r2SCAN+rVV10 gives C15H18Br3ClO3 in C2 an energy above the convex hull of 248 meV/atom, an E_coh of 4.46 eV atom⁻¹ and a ρ of 2.01 g/cm^3.
r2SCAN+rVV10 predicts that Cs3Ag2ScCl8 in P-3m1 has an energy above the convex hull of 82 meV/atom, an E_coh of 3.57 eV atom⁻¹ and a ρ of 3.55 g/cm^3.